First-principles data

Crystal, Space group, Case, Method, Remark, Result
RbCaCO3F, P-62m, -, r2SCAN, signs depend on the cell's orientation, Pockels coefficient (r11) -2.12 pm/V
NbScCa2O6, C2/m, -, r2SCAN, -, bulk over shear modulus 1.83; longitudinal sound speed 8.29 km/s; transverse sound speed 4.66 km/s; mean sound speed 5.19 km/s; Debye temperature 669 K; minimum lattice thermal conductivity 1.8 W/(m K)
LaRu4Sb12, Im-3, -, r2SCAN, -, nearest neighbours (Ru–Sb) 2.63 Å; nearest neighbours (La–Sb) 3.51 Å
AuNiNb2, P4/mmm, -, r2SCAN, -, states at the Fermi level 0.66 per eV per atom
GeV2O5, C2/c, -, r2SCAN, -, density 5.24 g/cm³; energy above competing phases 27 meV/atom; cohesive energy 5.75 eV/atom
SbSeBr, Pnma, -, HSE06, -, calculated least direct gap 2.11 eV
NaSi2P3, C2, -, r2SCAN, -, "electrons per atom (filled shells, Si 3p) 2.5; electrons per atom (filled shells, P 3p) 3.9; band centre from the valence band top (filled shells, P 3p) -2.94 eV"
LaSrAsSe, R3m, "La 3d, reference: fcc lanthanum, in space group 225", r2SCAN, -, initial state part of the shift -1.03 eV